Calculated properties

crystal	space group	theory	remark	result
Bi$_3$SbS$_2$Te$_2$Se$_2$	Cm	r2SCAN+rVV10	-	conventional cell volume 596.2 Å³; number of formula units Z 2
Ba$_3$B$_2$N$_4$	P2$_1$2$_1$2$_1$	PBEsol	-	conventional cell volume 673.8 Å³; number of formula units Z 4; volume per atom 18.72 Å³
CuNpTiS4	Imma	r2SCAN	-	conventional cell volume (Z = 4) 579.0 Å³
Ba$_2$Sr(PO$_4$)$_2$	R$\bar{3}$m	r2SCAN	-	conventional cell volume (hexagonal axes, 39 atoms) 553.4 Å³
CuAu-ordered Ga2PAs	P-4m2	PBEsol	-	conventional cell volume 85.36 Å³; number of atoms in the cell 4
Hf$_3$Zr$_2$ScCoBi$_2$	Ama2	HSE06	-	conventional cell volume 774.1 Å³; number of atoms in the cell 36
Ga$_2$Al$_2$BN$_5$	R3m	r2SCAN	-	conventional cell volume (hexagonal axes) 298.3 Å³; number of formula units Z 3; volume per atom 9.943 Å³
Cs$_2$PdTe$_2$	Immm	r2SCAN	-	conventional cell volume (Z = 2) 390.5 Å³
CuAgCd	Cmcm	PET-OMat-S (machine-learned potential)	-	conventional cell volume 417.2 Å³; number of atoms in the cell 24
GaGe3Sb	Imma	r2SCAN+rVV10	-	conventional cell volume (20 atoms) 501.2 Å³; volume per atom 25.06 Å³
Zn$_2$LaInSi	I4mm	r2SCAN	-	conventional cell volume 207.9 Å³; number of atoms in the cell 10; volume per atom 20.79 Å³
LaMn2O5(OH)	Cm	r2SCAN+rVV10	-	conventional cell volume (Z = 2) 220.0 Å³
SrPdAgAs$_2$	P4/nmm	r2SCAN	-	conventional cell volume (Z = 2) 210.5 Å³
Co3Al	I4/mmm	HSE06	doubtful	conventional cell volume 95.64 Å³; number of formula units Z 2; volume per atom 11.96 Å³
Na2HgSiS4	I-42m	PET-OMAD-S (machine-learned potential)	-	conventional cell volume 384.8 Å³; number of formula units Z 2
Cs$_2$SnBrCl$_2$I$_3$	Cm	PET-OMAD-S (machine-learned potential)	-	conventional cell volume 693.2 Å³; number of formula units Z 2
AuIn$_2$	Fm$\bar{3}$m	LDA	-	conventional cell volume (12 atoms) 271.8 Å³; volume per atom 22.65 Å³
rutile (TiO$_2$)	-	MACE-MPA-0 (machine-learned potential)	-	conventional cell volume (Z = 2) 64.08 Å³
ε-FeSi	P2$_1$3	vdW-DF	-	conventional cell volume (Z = 4) 91.82 Å³
SbCl$_5$·H$_2$O	P1	optB86b-vdW	-	conventional cell volume 200.2 Å³; number of atoms in the cell 9
perovskite RbVF$_3$	-	r2SCAN+U	-	conventional cell volume (5 atoms) 73.45 Å³
BaCa	P$\bar{3}$m1	PET-OMat-S (machine-learned potential)	-	conventional cell volume 207.4 Å³; number of formula units Z 2
CdHgS$_2$	R3m	LDA	-	conventional cell volume (hexagonal axes) 586.7 Å³; number of atoms in the cell 24
KIrO$_2$	P6$_3$/mmc	PET-OMAD-S (machine-learned potential)	-	conventional cell volume 101.2 Å³; number of atoms in the cell 8